r2SCAN+rVV10 run on monoclinic RuPoBr6 [#13] finished: cell volume V = 495.5 Å³, number of atoms in the cell = 16
r²SCAN run on BaRh5Ge3 [Cmcm] finished: cell volume V = 642.6 Å³, number of formula units Z = 4, volume per atom = 17.85 Å³